Computed values

rhombohedral vanadium gallium carbide V5Ga2C3 (R-3m) | r2SCAN | plasma frequency: 3.50 eV | rms Fermi velocity: 3.24 ×10⁵ m/s | resistivity times mean free path: 14.7 ×10⁻¹⁶ Ω m² | lowest plasma frequency: 1.40 eV | highest plasma frequency: 4.17 eV | resistivity times mean free path along best axis: 10.6 ×10⁻¹⁶ Ω m²
TiTeO3F2 (P21/m) | r²SCAN+rVV10 | electrons per atom (filled shells, O 2p): 4.9 | band centre from the valence band top (filled shells, O 2p): -2.29 eV | electrons per atom (filled shells, F 2p): 5.6 | band centre from the valence band top (filled shells, F 2p): -3.28 eV
(100) tetragonal Y-Cu-Bi compound YCuBi2 surface (P4/nmm), 9.0 Å thick film | BLYP | density of states within about 0.2 eV of the Fermi level: 0.452 states/eV per atom
clinoenstatite (MgSiO3) (P21/c), Si on Mg's site, site 4e at 0.24 0.01 0.46 | DD-RSH-CAM (remark: further charges may be stable) | transition level above valence band (+2/+1): 6.02 eV | transition level below conduction band (+2/+1): 3.30 eV | transition level above valence band (+1/0): 6.30 eV | transition level below conduction band (+1/0): 3.01 eV
Hg2GeSiAs4 (I-4) | r2SCAN | lattice constant a: 5.940 Å | lattice constant c: 11.21 Å | density: 6.727 g/cm³ | mean distance to the nearest neighbour: 2.452 Å
trigonal samarium copper zinc arsenide SmCuZnAs2 (P3m1) | r²SCAN+U (remark: 4f levels left out) | computed least direct gap: 0.76 eV
cubic barium indium tin oxide Ba2InSnO6 (Fm-3m) | r2SCAN | plasma frequency: 1.79 eV | rms Fermi velocity: 1.72 ×10⁵ m/s | resistivity times mean free path: 27.9 ×10⁻¹⁶ Ω m² | spin polarisation of current: -100 %
triclinic Zr-Co-Ni compound Zr2CoNi (P-1) | r2SCAN | electrons per atom (filled shells, Zr 4d): 3.1 | band centre from the Fermi level (filled shells, Zr 4d): -2.17 eV | electrons per atom (filled shells, Co 3d): 7.9 | band centre from the Fermi level (filled shells, Co 3d): -1.65 eV | electrons per atom (filled shells, Ni 3d): 8.8 | band centre from the Fermi level (filled shells, Ni 3d): -2.28 eV
monoclinic indium tin sulfide In2Sn3S7 (P21/m) | r2SCAN | hole mass (at 8° from [101]): 0.64 m_e | hole mass (along b): 0.78 m_e | hole mass (at 16° from [10−1]): 3.1 m_e
orthorhombic strontium gallium telluride SrGa2Te4 (Cccm), temp. 300 K | r²SCAN+rVV10 | median free path (heat carriers): 27 nm | median speed (heat carriers): 1.6 km/s | median lifetime (heat carriers): 15 ps
Sb3La on top of a-HfO2 | r²SCAN with HSE06 band edges (remark: a learned potential made the glass; doubtful) | hole barrier: 4.118 eV
monoclinic scandium platinum gallium silicide ScPtGaSi (C2/m) | r2SCAN | reflectance (450 nm): 51 % | reflectance (550 nm): 52 % | reflectance (633 nm): 55 % | reflectance (650 nm): 55 %
cubic niobium monoxide (Pm-3m) | r2SCAN | superconducting temperature at other mu star (0.10): 3.9 K | superconducting temperature at other mu star (0.16): 1.3 K
monoclinic Ti2K6OS6 (P21/c) | r²SCAN+rVV10 | hole mass (at 10° from [10−1]): 38 m_e
Ni2(SO4)3 (R-3) | r²SCAN+U | field gradient Vzz (S): 1.77 ×10²¹ V/m² | field gradient's asymmetry (S): 0.20 | quadrupole coupling size (S): 2.96 MHz | highest NQR line (S): 1.49 MHz
orthorhombic hafnium aluminum boride Hf2AlB2 (Cmmm) | r2SCAN | states at Fermi level with spin-orbit coupling: 0.26 per eV per atom | cohesive energy with spin-orbit coupling: 6.36 eV/atom
(001) triclinic Ni-Cu compound Ni2Cu13 surface (P-1), 13.9 Å thick film | PET-OMat-S (machine-learned potential) | surface energy: 2.0 J/m²
ScPtSi2 (Cmcm) | r2SCAN | electrons per atom (filled shells, Sc 3d): 1.9 | band centre from the Fermi level (filled shells, Sc 3d): -2.17 eV | electrons per atom (filled shells, Pt 5d): 9.0 | band centre from the Fermi level (filled shells, Pt 5d): -4.85 eV | electrons per atom (filled shells, Si 3p): 3.0 | band centre from the Fermi level (filled shells, Si 3p): -4.41 eV
tetragonal Ti-Ta-Mn compound TiTaMn2 (P4/mmm) | r2SCAN | states at the Fermi level: 0.54 per eV per atom
cubic rubidium protactinium tungsten oxide Rb2PaWO6 (Fm-3m) | r2SCAN | magnetisation: 0.080 T | spin polarisation at Fermi level: 100 %
Sr2Co2OSe2F2 (I4/mmm), at 12 GPa | r2SCAN (remark: doubtful) | density of states within about 0.2 eV of the Fermi level: 0.247 states/eV per atom
(010) monoclinic MgNd2GeO6 surface (P21/c), against: GaAs | r2SCAN (remark: 4f levels left out) | surface semilocal ionisation energy: 6.97 eV | surface semilocal electron affinity: 1.41 eV
monoclinic sodium titanium aluminum nitride NaTi7Al4N4 (Pm), pair in the close arrangement | r2SCAN (remark: doubtful) | interaction energy of the pair (negative for attraction): -0.213 eV
tetradymite (Bi2Te2S) (R-3m) | HSE06 with spin–orbit coupling | undoped Seebeck coefficient (a, 300 K): -212 μV/K | undoped Seebeck coefficient (a, 600 K): -112 μV/K | undoped Seebeck coefficient (c, 300 K): 131 μV/K | undoped Seebeck coefficient (c, 600 K): 177 μV/K | undoped Seebeck coefficient (c, 900 K): 222 μV/K
Cs2HgPuBr6 (Pmmn) | r²SCAN+U | energy above hull: 129 meV/atom | density: 4.20 g/cm³
rhombohedral Zr-V-Ir compound Zr2V3Ir (R-3m) | rev-vdW-DF2 | density of states within about 0.2 eV of the Fermi level: 0.725 states/eV per atom
hexagonal AlB2(0001) on a sulvanite-type Cu3VSe4(110) substrate | r²SCAN+rVV10 with HSE06 band edges (remark: this method failed a lab check: a barrier's change between two metals on one substrate) | electron barrier: 0.89 eV | hole barrier: 0.80 eV
cubic Hg4Sb2ONF12 (F-43m) | r²SCAN+rVV10 | shear modulus: 25 GPa | Young's modulus: 67 GPa
monoclinic C15H11Br2N3Zn (C2/c) | r²SCAN+rVV10 shifted to the HSE06 gap | onset of direct absorption at 1 per μm: 3.69 eV | computed onset above band gap: 0.07 eV | onset of direct absorption at 10 per μm: 3.93 eV | direct absorption at 589 nm: 0.00 per μm | efficiency of an ideal solar cell 0.5 μm thick by direct absorption: 0.6 %
orthorhombic Mn-Pd-Au-Ni compound MnPdAu4Ni6 (Pmm2) | MACE-MPA-0 (machine-learned potential) | shear modulus (Hill average): 19.11 GPa | Young's modulus (Hill average): 55.06 GPa | highest zone-centre vibration of the computed cell: 251.9 cm⁻¹ | energy of mixing from MnPd5Ni6 and MnAu5Ni6 in the Pmm2 structure: -5.573 meV/atom | Poisson's ratio (Hill average): 0.441 | longitudinal speed of sound in a polycrystal: 3.753 km/s
hexagonal ordered CaMg1.5Zn0.5 (P63/mmc) | r2SCAN | states at the Fermi level: 0.56 per eV per atom
tetragonal ordered Ta0.8Nb0.2Ir (P4/mmm), Sc_Ta (site 2 of 2), on 1 of 16 sublattice sites | r²SCAN+SOC | density of states within about 0.4 eV of the Fermi level: 0.763 states/eV per atom